Calculated properties

Formula	Space group	Theory	Remark	Result
CuPdSrZn	#160	HSEsol	-	conventional cell volume (hexagonal axes, Z = 3) 254.1 Å³; volume per atom 21.17 Å³
Nd$_2$S$_2$Te	#164	r2SCAN	-	cell volume 145.8 Å³; number of atoms in the cell 5; volume per atom 29.16 Å³
AlAu$_2$FeO$_4$	#166	HSE06	-	unit cell volume (hexagonal axes, Z = 3) 282.1 Å³
Mn$_2$PbSeTe$_2$	#156	r2SCAN	not the ground state	volume of the unit cell (Z = 1) 202.4 Å³
AgNiTi$_4$	#123	HSEsol	-	unit-cell volume 91.91 Å³; number of atoms in the cell 6; volume per atom 15.32 Å³
zinc-blende beryllium selenide	-	LAK	-	unit cell volume 140.7 Å³; number of formula units Z 4
copper germanium sulphide (Cu$_2$GeS$_3$)	#44	HSEsol	-	unit cell volume (12 atoms) 215.5 Å³
MgTa2C	R3m	r2SCAN	-	unit cell volume (hexagonal axes) 187.8 Å³; number of atoms in the cell 12; volume per atom 15.65 Å³
AuTa$_4$	#87	EAM (force field)	doubtful: it relaxed to a cell whose proportions differ from the given one's by over 8%	unit cell volume 183.4 Å³; number of formula units Z 2
Pb$_2$SSe	#156	PET-OMAD-S (machine-learned potential)	-	volume of the unit cell 133.2 Å³; number of formula units Z 1
HfLuN$_2$	#166	mBEEF	-	volume of the conventional unit cell (hexagonal axes, 12 atoms) 147.1 Å³; volume per atom 12.26 Å³
Ca$_2$GeO$_{10}$SiSn$_2$	#5	PBEsol	-	conventional cell volume 402.5 Å³; number of atoms in the cell 32; volume per atom 12.58 Å³